ZrTi2Ni4Sb4 in I-42m, no. 121
functional: r²SCAN + spin-orbit coupling
remark: The undoped crystal's own electrons and holes change the coefficient by 10 μV/K or more up to 10¹⁸ per cm³ at 600 K and up to 10¹⁹ at 900 K, and the second set's often at heavier doping and lower temperature too. Those values, of which some even have their sign reversed, hang on the gap, and on giving electrons and holes the same relaxation time. HSE06 gives these bands a gap of 0.92 eV
undoped thermopower at 600 K with ∇T along a: 99 μV K⁻¹
undoped thermopower at 900 K with ∇T along a: -38 μV K⁻¹
intrinsic c-axis thermopower at 600 K: -362 μV K⁻¹
intrinsic c-axis thermopower at 900 K: -273 μV K⁻¹

Hg2As3Br in C2/c, no. 15
functional: r²SCAN + spin-orbit coupling
remark: The undoped crystal's own electrons and holes change the coefficient by 10 μV/K or more up to 10¹⁸ per cm³ at 900 K, and the second set's often at heavier doping and lower temperature too. Those values hang on the gap, and on giving electrons and holes the same relaxation time. r2SCAN usually makes a gap too narrow. HSE06 gives these bands a gap of 1.45 eV
intrinsic thermopower at 600 K: -388 μV K⁻¹
intrinsic thermopower at 900 K: -280 μV K⁻¹

Ba3ThSe7 in Imm2
functional: r²SCAN + spin-orbit coupling
remark: The undoped crystal's own electrons and holes change the coefficient by 10 μV/K or more up to 10¹⁹ per cm³ at 900 K, and the second set's often at heavier doping and lower temperature too. Those values hang on the gap, and on giving electrons and holes the same relaxation time. r2SCAN usually makes a gap too narrow. HSE06 gives these bands a gap of 1.72 eV
undoped thermopower at 600 K with ∇T along a: -990 μV K⁻¹
undoped thermopower at 900 K with ∇T along a: -711 μV K⁻¹
intrinsic Seebeck coefficient along the b axis at 600 K: 1188 μV K⁻¹
intrinsic Seebeck coefficient along the b axis at 900 K: 855 μV K⁻¹
intrinsic c-axis thermopower at 600 K: -851 μV K⁻¹
intrinsic c-axis thermopower at 900 K: -541 μV K⁻¹

HfPdSi in Pnma, no. 62
functional: r²SCAN + spin-orbit coupling
remark: The undoped crystal's own electrons and holes change the coefficient by 10 μV/K or more up to 10²⁰ per cm³ at 300 K, up to 10²¹ at 600 K and up to 10²¹ at 900 K, and the second set's often at heavier doping and lower temperature too. Those values, of which some even have their sign reversed, hang on the overlap, and on giving electrons and holes the same relaxation time. HSE06 gives these bands no gap
undoped thermopower at room temperature with ∇T along a: 28 μV K⁻¹
undoped thermopower at 600 K with ∇T along a: 46 μV K⁻¹
undoped thermopower at 900 K with ∇T along a: 33 μV K⁻¹
intrinsic Seebeck coefficient along the b axis at room temperature: -19 μV K⁻¹
intrinsic Seebeck coefficient along the b axis at 600 K: -29 μV K⁻¹
intrinsic Seebeck coefficient along the b axis at 900 K: -28 μV K⁻¹

ordered AgIn0.5Ga0.5Te2 in I-42m, no. 121
functional: HSE06 + spin-orbit coupling
undoped thermopower at room temperature with ∇T along a: -444 μV K⁻¹
undoped thermopower at 600 K with ∇T along a: -274 μV K⁻¹
undoped thermopower at 900 K with ∇T along a: -205 μV K⁻¹
intrinsic c-axis thermopower at room temperature: -545 μV K⁻¹
intrinsic c-axis thermopower at 600 K: -276 μV K⁻¹
intrinsic c-axis thermopower at 900 K: -187 μV K⁻¹

ordered GeSe0.25S0.75 in P-1, no. 2
functional: r²SCAN + spin-orbit coupling
remark: The undoped crystal's own electrons and holes change the coefficient by 10 μV/K or more up to 10¹⁸ per cm³ at 900 K, and the second set's often at heavier doping and lower temperature too. Those values hang on the gap, and on giving electrons and holes the same relaxation time. r2SCAN usually makes a gap too narrow. HSE06 gives these bands a gap of 1.60 eV
intrinsic thermopower at 600 K: -561 μV K⁻¹
intrinsic thermopower at 900 K: -379 μV K⁻¹

HfZrTiPd4As4 in Pm
functional: r²SCAN + spin-orbit coupling
remark: The undoped crystal's own electrons and holes change the coefficient by 10 μV/K or more up to 10²⁰ per cm³ at 300 K, up to 10²¹ at 600 K and up to 10²¹ at 900 K, and the second set's often at heavier doping and lower temperature too. Those values hang on the overlap, and on giving electrons and holes the same relaxation time. r2SCAN can close a real gap. HSE06 gives these bands no gap
intrinsic Seebeck coefficient along the direction of highest electrical conductivity at room temperature: 13 μV K⁻¹
intrinsic Seebeck coefficient along the direction of highest electrical conductivity at 600 K: 34 μV K⁻¹
intrinsic Seebeck coefficient along the direction of highest electrical conductivity at 900 K: 49 μV K⁻¹
thermoelectric power of the undoped crystal along its second-best conducting axis at room temperature: 4 μV K⁻¹
thermoelectric power of the undoped crystal along its second-best conducting axis at 600 K: 8 μV K⁻¹
thermoelectric power of the undoped crystal along its second-best conducting axis at 900 K: 16 μV K⁻¹

BiAs3S6 in P2_1/m, no. 11
functional: r²SCAN + spin-orbit coupling
remark: The undoped crystal's own electrons and holes change the coefficient by 10 μV/K or more up to 10¹⁹ per cm³ at 900 K, and the second set's often at heavier doping and lower temperature too. Those values hang on the gap, and on giving electrons and holes the same relaxation time. r2SCAN usually makes a gap too narrow. HSE06 gives these bands a gap of 1.26 eV
intrinsic Seebeck coefficient along the direction of highest electrical conductivity at 600 K: -402 μV K⁻¹
intrinsic Seebeck coefficient along the direction of highest electrical conductivity at 900 K: -292 μV K⁻¹
thermoelectric power of the undoped crystal along its second-best conducting axis at 600 K: -214 μV K⁻¹
thermoelectric power of the undoped crystal along its second-best conducting axis at 900 K: -116 μV K⁻¹
Seebeck coefficient S of the undoped material at 600 K along the principal axis of lowest conductivity: 401 μV K⁻¹
Seebeck coefficient S of the undoped material at 900 K along the principal axis of lowest conductivity: 288 μV K⁻¹

ordered AuSe0.5S0.5 in Cm, no. 8
functional: HSE06 + spin-orbit coupling
intrinsic thermopower at room temperature: -338 μV K⁻¹
intrinsic thermopower at 600 K: -196 μV K⁻¹
intrinsic thermopower at 900 K: -146 μV K⁻¹

TiMo2Se4S2 in P3m1, no. 156
functional: HSE06 + spin-orbit coupling
undoped thermopower at room temperature with ∇T along a: -38 μV K⁻¹
undoped thermopower at 600 K with ∇T along a: -4 μV K⁻¹
undoped thermopower at 900 K with ∇T along a: 26 μV K⁻¹

α-LaS2
functional: r²SCAN + spin-orbit coupling
remark: The undoped crystal's own electrons and holes change the coefficient by 10 μV/K or more up to 10¹⁸ per cm³ at 900 K, and the second set's often at heavier doping and lower temperature too. Those values hang on the gap, and on giving electrons and holes the same relaxation time. r2SCAN usually makes a gap too narrow. HSE06 gives these bands a gap of 1.33 eV
intrinsic thermopower at 600 K: -56 μV K⁻¹
intrinsic thermopower at 900 K: -31 μV K⁻¹

AgP3Se6 in C2
functional: r²SCAN + spin-orbit coupling
remark: The undoped crystal's own electrons and holes change the coefficient by 10 μV/K or more up to 10¹⁸ per cm³ at 900 K, and the second set's often at heavier doping and lower temperature too. Those values hang on the gap, and on giving electrons and holes the same relaxation time. r2SCAN usually makes a gap too narrow. HSE06 gives these bands a gap of 1.38 eV
intrinsic thermopower at 600 K: -14 μV K⁻¹
intrinsic thermopower at 900 K: -12 μV K⁻¹

BaPd2S4 in P21/m
functional: r²SCAN + spin-orbit coupling
remark: The undoped crystal's own electrons and holes change the coefficient by 10 μV/K or more up to 10¹⁸ per cm³ at 900 K, and the second set's often at heavier doping and lower temperature too. Those values hang on the gap, and on giving electrons and holes the same relaxation time. r2SCAN usually makes a gap too narrow. HSE06 gives these bands a gap of 1.78 eV
intrinsic thermopower at 600 K: -414 μV K⁻¹
intrinsic thermopower at 900 K: -321 μV K⁻¹

BeSiP2 in I-42d
functional: HSE06 + spin-orbit coupling
undoped thermopower at 900 K with ∇T along a: -104 μV K⁻¹
intrinsic c-axis thermopower at 900 K: -122 μV K⁻¹

Ba3Ga2O6 in I4/mmm, no. 139
functional: r²SCAN + spin-orbit coupling
undoped thermopower at 900 K with ∇T along a: -483 μV K⁻¹
intrinsic c-axis thermopower at 900 K: -783 μV K⁻¹

Cu2ZrTe2Se in C2/m, no. 12
functional: r²SCAN + spin-orbit coupling
remark: The undoped crystal's own electrons and holes change the coefficient by 10 μV/K or more up to 10¹⁸ per cm³ at 300 K, up to 10¹⁹ at 600 K and up to 10²⁰ at 900 K, and the second set's often at heavier doping and lower temperature too. Those values hang on the gap, and on giving electrons and holes the same relaxation time. r2SCAN usually makes a gap too narrow. HSE06 gives these bands a gap of 0.60 eV
intrinsic thermopower at room temperature: 174 μV K⁻¹
intrinsic thermopower at 600 K: 86 μV K⁻¹
intrinsic thermopower at 900 K: 59 μV K⁻¹

Ca3GaAs3 in Pnma, no. 62
functional: r²SCAN + spin-orbit coupling
remark: The undoped crystal's own electrons and holes change the coefficient by 10 μV/K or more up to 10¹⁹ per cm³ at 900 K, and the second set's often at heavier doping and lower temperature too. Those values hang on the gap, and on giving electrons and holes the same relaxation time. r2SCAN usually makes a gap too narrow. HSE06 gives these bands a gap of 0.95 eV
intrinsic thermopower at 600 K: -230 μV K⁻¹
intrinsic thermopower at 900 K: -219 μV K⁻¹

HgGaSbTe in R3m
functional: r²SCAN + spin-orbit coupling
remark: The undoped crystal's own electrons and holes change the coefficient by 10 μV/K or more up to 10¹⁸ per cm³ at 300 K, up to 10¹⁹ at 600 K and up to 10²⁰ at 900 K, and the second set's often at heavier doping and lower temperature too. Those values, of which some even have their sign reversed, hang on the gap, and on giving electrons and holes the same relaxation time. r2SCAN can close a real gap. HSE06 gives these bands a gap of 0.01 eV
intrinsic thermopower at room temperature: -50 μV K⁻¹
intrinsic thermopower at 600 K: -70 μV K⁻¹
intrinsic thermopower at 900 K: -100 μV K⁻¹

BiCuSCl2 in Cmcm, no. 63
functional: HSE06 + spin-orbit coupling
intrinsic thermopower at 600 K: -456 μV K⁻¹
intrinsic thermopower at 900 K: -300 μV K⁻¹

Ca2Bi2O2Se3 in C2/m, no. 12
functional: HSE06 + spin-orbit coupling
intrinsic thermopower at 600 K: 138 μV K⁻¹
intrinsic thermopower at 900 K: 140 μV K⁻¹

MoAl3 in C2/m, no. 12
functional: HSE06 + spin-orbit coupling
intrinsic thermopower at room temperature: -108 μV K⁻¹
intrinsic thermopower at 600 K: -97 μV K⁻¹
intrinsic thermopower at 900 K: -108 μV K⁻¹

PtSi3As2 in P1, no. 1
functional: HSE06 + spin-orbit coupling
intrinsic thermopower at 600 K: -200 μV K⁻¹
intrinsic thermopower at 900 K: -173 μV K⁻¹

CaCuAsO4 in Imma
functional: r²SCAN + spin-orbit coupling
intrinsic thermopower at 900 K: -456 μV K⁻¹

AgHgSbSe2 in P2_1/m, no. 11
functional: HSE06 + spin-orbit coupling
intrinsic thermopower at 600 K: -82 μV K⁻¹
intrinsic thermopower at 900 K: -77 μV K⁻¹